At the MACE-MPA-0 (machine-learned potential) level, Ti3Co2Al (space group P4/mmm) shows a volume of the conventional unit cell of 85.54 Å³ and a number of atoms in the cell of 6.